[r²SCAN+rVV10] orthorhombic Ag2SiTe2Se in Cmc2_1, #36: hole effective mass along a = 0.36 mₑ, hole mass parallel to the c-axis = 0.98 mₑ, hole effective mass along the b axis = 1.5 mₑ